Crystal  Symmetry  Functional  Result
Mg15Zr  P-6m2  r²SCAN  elastic stiffness C11 72.0 GPa; elastic stiffness C12 38.5 GPa; elastic stiffness C13 17.6 GPa; elastic stiffness C33 96.6 GPa; elastic stiffness C44 22.5 GPa
Fe3Al3Si2  P-1  r²SCAN  elastic stiffness C44 103 GPa; elastic stiffness C55 89.9 GPa; elastic stiffness C66 101 GPa; elastic stiffness C14 6.0 GPa; elastic stiffness C15 13.4 GPa; elastic stiffness C16 -18.5 GPa
orthorhombic cerium iridium silicide (Ce₂Ir₃Si₅)  Ibam  r²SCAN  elastic stiffness C11 292 GPa; elastic stiffness C12 114 GPa; elastic stiffness C13 104 GPa; elastic stiffness C22 267 GPa; elastic stiffness C23 103 GPa; elastic stiffness C33 239 GPa
Cu2MnGeTe2S2  C2  r²SCAN  elastic stiffness C44 34.8 GPa; elastic stiffness C55 23.4 GPa; elastic stiffness C66 35.1 GPa; elastic stiffness C15 -9.5 GPa; elastic stiffness C25 1.2 GPa; elastic stiffness C35 8.4 GPa
monoclinic Sr-Mg-Ir compound Sr₄Mg₃Ir₂  C2/m  r²SCAN  elastic stiffness C11 49.7 GPa; elastic stiffness C12 25.9 GPa; elastic stiffness C13 12.9 GPa; elastic stiffness C22 65.6 GPa; elastic stiffness C23 18.7 GPa; elastic stiffness C33 41.4 GPa
cubic Sc-Cu-Zn compound Sc₆Cu₇Zn₁₆  Fm-3m  r²SCAN  elastic stiffness C11 164 GPa; elastic stiffness C12 79.4 GPa; elastic stiffness C44 73.8 GPa
monoclinic silver copper iron fluoride (Ag₂CuFeF₇)  C2/c  r²SCAN+U  elastic stiffness C44 16.2 GPa; elastic stiffness C55 23.1 GPa; elastic stiffness C66 26.1 GPa; elastic stiffness C15 -12.4 GPa; elastic stiffness C25 0.3 GPa; elastic stiffness C35 -13.1 GPa
orthorhombic Cu-Al compound Cu₅Al₆  Immm  r²SCAN  elastic stiffness C11 233 GPa; elastic stiffness C12 113 GPa; elastic stiffness C13 38.7 GPa; elastic stiffness C22 149 GPa; elastic stiffness C23 112 GPa; elastic stiffness C33 214 GPa
triclinic indium selenide (InSe₃)  P1  r²SCAN+rVV10  elastic stiffness C44 17.3 GPa; elastic stiffness C55 12.2 GPa; elastic stiffness C66 10.6 GPa; elastic stiffness C14 4.5 GPa; elastic stiffness C15 3.0 GPa; elastic stiffness C16 -0.6 GPa
tetragonal Nb-Co-Ni compound Nb₄CoNi  P4/mcc  r²SCAN  elastic stiffness C11 306 GPa; elastic stiffness C12 168 GPa; elastic stiffness C13 142 GPa; elastic stiffness C33 333 GPa; elastic stiffness C44 65.5 GPa; elastic stiffness C66 29.0 GPa
monoclinic cobalt chromium telluride (CoCrTe₄)  P2/m  r²SCAN+rVV10  elastic stiffness C44 25.7 GPa; elastic stiffness C55 13.3 GPa; elastic stiffness C66 14.5 GPa; elastic stiffness C15 0.0 GPa; elastic stiffness C25 7.4 GPa; elastic stiffness C35 -9.3 GPa
monoclinic Co4Al13  C2/m  r²SCAN  elastic stiffness C11 258 GPa; elastic stiffness C12 93.8 GPa; elastic stiffness C13 68.0 GPa; elastic stiffness C22 216 GPa; elastic stiffness C23 65.1 GPa; elastic stiffness C33 262 GPa